Calculated properties

| crystal | space group | system | theory | work function [eV] |
|---|---|---|---|---|
| tetragonal LaNi<sub>2</sub>P<sub>2</sub> | No. 139 | (0 0 1) slab, outermost layer P, subsurface 2 Ni | r²SCAN | 5.02 |